Simulation summary

- GaBiCl4 (No. 15): DFT-HSE06 calculated band-gap energy 3.50 eV
- YCoTeO6 (P-31c), at 300 K: r2SCAN+U phononic part of the thermal conductivity for heat flow along the crystallographic a axis 16 W/mK, lattice thermal conductivity κ_l in the b direction 16 W/mK, lattice thermal conductivity κ_l in the c direction 11 W/mK
- TaHg4Bi2O3F7 (No. 7), wavelength: 633, thickness: 10: r2SCAN+rVV10, from the optical spectrum plasma frequency of the Drude term 3.72 eV
- GaB2N2P (No. 119): DFT-PBEsol (remark: without LO-TO splitting) highest phonon wavenumber at q = 0 (without LO–TO splitting) 928 1/cm
- Al2GaHf (No. 139): DFT-r2SCAN electronic density of states N(E_F) with SO coupling 0.27 per eV per atom
- CaAuF4 (I4/mcm): DFT-r2SCAN average Bader volume of Ca 11.4 Å^3, average Bader volume of Au 19.3 Å^3, average Bader volume of F 13.4 Å^3
- C10H10Cl4N2Pt (C2/m): GW (G0W0@HSE06) calculated E_g^dir 3.335 eV
- Au2Ca8N3 (No. 12): DFT-r2SCAN hyperbolic window width 0.00 eV, average imaginary part of the interband relative permittivity (800–2500 nm) 16
- Mg2Sn2As3P (C2): r2SCAN and r2SCAN+rVV10 maximum polar LO phonon wavenumber 360 1/cm
- erbium pyrogermanate (No. 92), N_O defect, site 8b, x/a = 0.06, y/b = 0.66, z/c = 0.18: r2SCAN with HSE06 band edges number of unpaired electrons in the +3 charge state 0.00, number of unpaired electrons in the +2 charge state 1, number of unpaired electrons in the +1 charge state 0.00, number of unpaired electrons in the 0 charge state 1, number of unpaired electrons in the -1 charge state 0.00
- B2AsN (P-4m2), at 8 GPa: SG4 softest optical mode frequency at q = 0 (negative if unstable) 291.0 1/cm
- LaRh6Sn4 (P-6m2): DFT-r2SCAN CIELAB lightness 78, CIE 1976 a* coordinate -1, CIE 1976 b* coordinate 4, C*_ab 4
- HgPd5Se (No. 123): DFT-r2SCAN volume-specific absorption cross-section σ_abs/V of a small sphere in H₂O (400–700 nm) 18 μm²/μm³, volume-specific absorption cross-section σ_abs/V of a small sphere in H₂O (700–1350 nm) 3.7 μm²/μm³
- Nb3Ni5Sb5 (C2), (100) surface, 13.8 Å film: HISS+SOC calculated band-gap energy 0.00 eV
- half-Heusler CuMgSb: DFT-r2SCAN dimensionless electron–phonon coupling (EPC) strength λ 0.11, share of the total EPC constant due to the three lowest-frequency phonon branches 57 %, critical temperature for superconductivity 0.00 K, T_c^aniso 0.00 K, γ (with electron-phonon mass enhancement) 0.84 mJ/(K² mol of formula units), density of states at the Fermi level for both spins 0.11 per eV per atom
- I41/amd CaCrO4(110) on P63mc ZnO(10-10): r2SCAN+rVV10 work of separation per unit area 0.719 J m⁻², d_min (film–substrate) 1.99 angstrom, interface dipole (ID) -0.0443 eV